Simulation summary

According to r2SCAN, Au₅Ge₂Sb₂ (space group C2/m, No. 12) has a volume of the conventional unit cell (Z = 2) of 404.1 Å³ and a volume per atom of 22.45 Å³.
At the r2SCAN level, Ca2BiI (space group R-3m) shows a cell volume V (hexagonal axes, 12 atoms) of 431.4 Å³ and a volume per atom of 35.95 Å³.
According to r2SCAN, Ta2SiC (space group R-3m) has a unit cell volume (hexagonal axes) of 167.9 Å³, a number of formula units Z of 3 and a volume per atom of 13.99 Å³.
At the r2SCAN+rVV10 level, CsHg₂Cl₅ (space group C2/m, No. 12) shows a volume of the unit cell of 469.3 Å³ and a number of atoms in the cell of 16.
At the r2SCAN+rVV10 level, WTe₂I (space group Pmmn, No. 59) shows a cell volume V (16 atoms) of 475.2 Å³.
At the PET-MAD-S 1.6 (machine-learned potential) level, Ra2SeF2 (space group I4/mmm) shows a unit cell volume (Z = 2) of 276.9 Å³.
According to PBE, A15 vanadium-gallium has a volume of the unit cell of 109.7 Å³ and a number of atoms in the cell of 8.
According to PBE, Cs₂NaTiF₆ (space group R3̄m, No. 166) has a unit cell volume (hexagonal axes, Z = 6) of 1112 Å³ and a volume per atom of 18.54 Å³.
According to PBEsol, HfTi₅C₃N₃ (space group Cm, No. 8) has a unit cell volume (Z = 2) of 240.1 Å³ and a volume per atom of 10.00 Å³.
According to PBEsol, Cs₃Na₃Bi₂ (space group P3m1, No. 156) has a cell volume V of 348.7 Å³ and a number of formula units Z of 1.
At the r2SCAN level, hexagonal lithium potassium sulfate shows a unit cell volume (14 atoms) of 197.0 Å³.
According to r2SCAN, Mn₃Ru (space group Cmcm, No. 63) has a unit cell volume (Z = 4) of 222.1 Å³.
At the r2SCAN level, Zr₃Fe₂ (space group P4/mmm, No. 123) shows a unit cell volume of 176.3 Å³ and a number of formula units Z of 2.
According to r2SCAN, YMo2W2Cu3O12 (space group C2/m) has a volume of the conventional unit cell of 438.2 Å³ and a number of atoms in the cell of 40.
At the r2SCAN level, Cd₃S₂Se (space group P3̄m1, No. 164) shows a unit cell volume (6 atoms) of 126.9 Å³.
According to r2SCAN, Ag₂HgGeSe₂Te₂ (space group P1, No. 1) has a unit-cell volume of 470.9 Å³ and a number of formula units Z of 2.